Compound, Symmetry, Theory, Result
trigonal CoCuSn2, "P-3m1, No. 164", DFT (PBEsol), cell volume 68.96 Å³; number of atoms in the cell 4
rhombohedral copper indium disulfide, "R3m, No. 160", PET-MAD-S 1.6+D3(BJ) (machine-learned potential), "cell volume (hexagonal axes, 12 atoms) 230.6 Å³"